Within r²SCAN+rVV10, TlTaF8 (C2/c) is found to have a density ρ of 6.09 g/cm^3, an energy above the convex hull of competing phases of 48 meV/atom and a cohesive energy (E_coh) of 4.65 eV per atom.